First-principles data

We ran SevenNet-0 (machine-learned potential) on Mg$_{2}$Sr$_{3}$BaP$_{3}$Cl$_{3}$ (Cm) and found that its unit cell volume is 729.5 Å³ and its number of formula units Z is 2.

We ran rigid-ion Morse (force field) on benitoite-type BaSi$_{4}$O$_{9}$ and found that its unit cell volume is 362.1 Å³, its number of formula units Z is 2 and its volume per atom is 12.93 Å³.

When Al$_{3}$Ru$_{3}$WTi (Pmm2) is calculated with PET-MAD-S 1.6 (machine-learned potential), the unit cell volume is 115.6 Å³ and the number of formula units Z is 1.

When Nb$_{2}$Si$_{3}$Sb (P4mm) is calculated with DFT (PBEsol), the unit cell volume (Z = 1) is 99.54 Å³ and the volume per atom is 16.59 Å³.

When Sc$_{2}$Mg$_{2}$Te$_{5}$ (P$\bar{1}$) is calculated with r2SCAN+rVV10, the unit cell volume (Z = 6) is 1524 Å³ and the volume per atom is 28.22 Å³.

We ran DFT (r2SCAN) on SnAl$_{2}$MgN$_{4}$ (P$\bar{4}$2$_{1}$c) and found that its conventional cell volume is 772.5 Å³ and its number of formula units Z is 8.

We ran DFT (PBE) on hexagonal rhenium diboride and found that its unit cell volume is 55.00 Å³, its number of atoms in the cell is 6 and its volume per atom is 9.167 Å³.

When TiLa$_{2}$N$_{2}$Te$_{2}$ (I4/mmm) is calculated with DFT (r2SCAN), the conventional cell volume is 307.5 Å³ and the number of formula units Z is 2.

When tetragonal tin monoxide is calculated with PBE+D3(BJ), the unit cell volume is 70.05 Å³, the number of formula units Z is 2 and the volume per atom is 17.51 Å³.

When MgAg$_{2}$GeO$_{4}$ (I$\bar{4}$) is calculated with DFT (r2SCAN), the conventional cell volume is 219.7 Å³, the number of formula units Z is 2 and the volume per atom is 13.73 Å³.

When Cu$_{3}$BaTe$_{3}$ (P6$_{3}$/m) is calculated with r2SCAN+rVV10, the unit-cell volume (Z = 2) is 386.5 Å³.

When dicopper tin trisulfide (Cu$_{2}$SnS$_{3}$) (Imm2) is calculated with hybrid DFT (HSE06), the cell volume (Z = 2) is 244.0 Å³.

When Co$_{2}$Sr$_{3}$O$_{6}$ (C2/m) is calculated with hybrid DFT (HSE06), the unit-cell volume (Z = 2) is 298.5 Å³.

When CuIrS$_{4}$ (Cmmm) is calculated with r2SCAN+rVV10, the unit-cell volume (Z = 2) is 211.1 Å³ and the volume per atom is 17.59 Å³.

We ran DFT (r2SCAN) on Ga3Al3P4N2 (P3m1) and found that its unit cell volume is 202.8 Å³ and its number of formula units Z is 1.

We ran rev-vdW-DF2 on rutile WO2 (P42/mnm) and found that its unit cell volume (Z = 2) is 66.19 Å³.

When H$_{4}$GeNCl$_{3}$ (R3) is calculated with r2SCAN+rVV10, the unit cell volume (hexagonal axes, 27 atoms) is 465.4 Å³.

We ran DFT (PBEsol) on InIrY$_{4}$ (F$\bar{4}$3m) and found that its unit cell volume is 2467 Å³ and its number of formula units Z is 16.

When FrNS3 (R3m) is calculated with hybrid DFT (HSE06), the volume of the unit cell (hexagonal axes) is 500.3 Å³ and the number of atoms in the cell is 15.

When CdCl2-type CdBr2 (R-3m) is calculated with PBE+D3(BJ), the unit cell volume (hexagonal axes) is 260.9 Å³ and the number of formula units Z is 3.

When ordered ZnS$_{0.75}$Se$_{0.25}$ (Pm) is calculated with DFT (r2SCAN), the conventional cell volume is 325.5 Å³ and the number of atoms in the cell is 16.

We ran DFT (r2SCAN) on SnBiNaS$_{4}$ (P2/c) and found that its unit cell volume is 355.6 Å³ and its number of formula units Z is 2.

When Zn$_{3}$Mg$_{4}$O$_{7}$ (R$\bar{3}$m) is calculated with DFT (PBEsol), the volume of the unit cell (hexagonal axes) is 399.6 Å³ and the number of atoms in the cell is 42.

When Cu$_{3}$O$_{4}$ (P2$_{1}$) is calculated with r2SCAN+U, the volume of the conventional unit cell is 140.8 Å³ and the number of atoms in the cell is 14.

We ran hybrid DFT (HSE06) on SrNa$_{2}$SiO$_{4}$ (I$\bar{4}$2m) and found that its unit cell volume (Z = 2) is 211.0 Å³.

When TiHf$_{2}$N$_{3}$ (I4/mmm) is calculated with DFT (PBEsol), the cell volume is 129.8 Å³ and the number of formula units Z is 2.

We ran DFT (PBEsol) on Na3Zn (Fm-3m) and found that its volume of the unit cell is 434.2 Å³, its number of formula units Z is 4 and its volume per atom is 27.14 Å³.

When TlZr$_{2}$N MAX phase is calculated with r2SCAN+rVV10, the unit-cell volume is 140.1 Å³, the number of atoms in the cell is 8 and the volume per atom is 17.51 Å³.

We ran DFT (PBEsol) on Ga$_{7}$P$_{5}$As$_{2}$ (I$\bar{4}$m2) and found that its cell volume is 582.0 Å³, its number of atoms in the cell is 28 and its volume per atom is 20.79 Å³.

We ran DFT (PBEsol) on Al$_{2}$InYO$_{6}$ (Cm) and found that its unit-cell volume is 246.6 Å³, its number of atoms in the cell is 20 and its volume per atom is 12.33 Å³.

When In$_{4}$Co$_{3}$Au (P3m1) is calculated with MACE-MPA-0 (machine-learned potential), the volume of the unit cell (Z = 1) is 147.6 Å³.

When GePb$_{4}$C (P3m1) is calculated with DFT (PBEsol), the unit cell volume (Z = 1) is 157.9 Å³.